Computed values

- Nb2Co3NiSi4 (space group C222): GGA-PBEsol energy of mixing from NbNi2Si2 and NbCo2Si2 in the I4/mmm structure 8.388 meV/atom, Poisson's ratio (Hill average) 0.294, longitudinal speed of sound in a polycrystal 7.107 km/s, transverse speed of sound in a polycrystal 3.836 km/s, elastic Debye temperature 548.9 K